Computed values

DFT-r2SCAN gives pyrite-type ZnSe₂ an electron Fröhlich parameter α_e of 0.842, an electron polaron binding energy of 18 meV, an electron polaron effective mass of 0.51 mₑ, a hole–LO-phonon Fröhlich coupling α_h of 0.974, an E_bind of the hole polaron of 21 meV and a polaron-renormalized hole effective mass of 0.55 mₑ.